According to DFT (r2SCAN), V2Rh3 (Immm) has a cell volume V of 135.4 Å³ and a number of formula units Z of 2. According to r²SCAN+rVV10, Hf4FePt (P4/mcc) has a unit cell volume of 225.2 Å³ and a number of atoms in the cell of 12. According to LAK, Ga2AlAsSb2 (P3m1) has a cell volume (Z = 1) of 170.9 Å³. According to DFT (r2SCAN), ZnC4H4Se4 (C2) has a cell volume V (26 atoms) of 489.4 Å³. According to DFT (PBEsol), Ba3Ag3Al2CdGe6 (F222) (remark: doubtful: it relaxed to a cell whose proportions differ from the given one's by over 8%) has a unit cell volume (60 atoms) of 1342 Å³. At the PET-MAD-S 1.6 (machine-learned potential) level, TaTiRe2 (P2/m) shows a conventional cell volume of 62.71 Å³ and a number of atoms in the cell of 4. At the r²SCAN+rVV10 level, LaAuSb (P63/mmc) shows a unit cell volume of 319.8 Å³ and a number of formula units Z of 4. At the DFT (r2SCAN) level, Th11Os14Ta4B2O20 (P4/mmm) shows a volume of the unit cell (51 atoms) of 756.3 Å³ and a volume per atom of 14.83 Å³. At the DFT (r2SCAN) level, PaCo2Al (Fm-3m) shows a unit-cell volume of 255.4 Å³ and a number of atoms in the cell of 16. At the GFN1-xTB (tight binding) level, W3MoS3Se5 (Cm) shows a cell volume of 438.9 Å³ and a number of atoms in the cell of 24. At the DFT (r2SCAN) level, Ni2RhPd (I4/mmm) shows a volume of the conventional unit cell (8 atoms) of 101.2 Å³. According to DFT (r2SCAN), Fe5WSi4 (P4/mmm) has a unit cell volume (10 atoms) of 106.6 Å³. At the WC level, TiNbO4 (I-4m2) shows a cell volume (Z = 2) of 146.2 Å³. According to DFT (r2SCAN), Na2InPb (F-43m) has a unit cell volume of 435.0 Å³ and a number of atoms in the cell of 16. At the r²SCAN+D3(BJ) level, Sb2Se2Te (R3m) shows a unit cell volume (hexagonal axes, Z = 3) of 431.9 Å³. At the DFT (PBEsol) level, NbIrCuAl (F-43m) shows a conventional cell volume of 230.9 Å³ and a number of atoms in the cell of 16. At the DFT (r2SCAN) level, Mn5Os (Cmmm) (remark: doubtful: it relaxed to a cell whose proportions differ from the given one's by over 8%) shows a volume of the unit cell of 160.9 Å³ and a number of atoms in the cell of 12. At the PET-OMATPES (a learned potential that was trained on r²SCAN), at its own relaxed structure and not DFT's level, IrS2 (Pnma) shows a volume of the conventional unit cell of 403.9 Å³ and a number of formula units Z of 8. According to DFT (PBEsol), Ti2SiGe (P-6m2) has a unit cell volume (4 atoms) of 67.72 Å³ and a volume per atom of 16.93 Å³. At the DFT (PBEsol) level, Mo6AlSi (P4/mmm) shows a conventional cell volume (8 atoms) of 118.9 Å³ and a volume per atom of 14.86 Å³. At the DFT (r2SCAN) level, Ti4CdC3 (P63/mmc) shows a unit cell volume (16 atoms) of 200.8 Å³. At the r²SCAN+D4 level, CdSbS2Br (C2/m) shows a unit cell volume of 494.0 Å³ and a number of atoms in the cell of 20. According to DFT (PBEsol), scheelite DyVO4 has a conventional cell volume (Z = 4) of 279.4 Å³. According to DFT (LDA), FeCoPd2B4 (Pm) has a unit cell volume of 69.32 Å³, a number of atoms in the cell of 8 and a volume per atom of 8.664 Å³. At the DFT (PBEsol) level, CsLiPtF6 (P312) shows a cell volume of 160.3 Å³ and a number of atoms in the cell of 9. At the DFT (r2SCAN) level, MoGa4 (Im-3m) shows a unit cell volume (10 atoms) of 198.7 Å³. At the DFT (r2SCAN) level, Ag3ZrO6 (R-3) shows a conventional cell volume (hexagonal axes) of 392.4 Å³ and a number of formula units Z of 3. According to SevenNet-l3i5 (machine-learned potential), Cu2GaAl2 (P-3m1) has a cell volume V of 75.73 Å³ and a number of atoms in the cell of 5. At the PET-OMAD-S (machine-learned potential) level, Ag7Cu3 (Amm2) shows a volume of the unit cell (20 atoms) of 301.5 Å³ and a volume per atom of 15.08 Å³. According to DFT (r2SCAN), CaAu2Si2 (I4/mmm) has a volume of the conventional unit cell (Z = 2) of 188.6 Å³. At the r²SCAN+rVV10 level, ThFe2Co2Si2P10 (C2/m) shows a unit cell volume of 473.6 Å³, a number of formula units Z of 2 and a volume per atom of 13.93 Å³. According to PET-OMat-S (machine-learned potential), Heusler YPd2Sn has a unit-cell volume of 313.8 Å³ and a number of atoms in the cell of 16.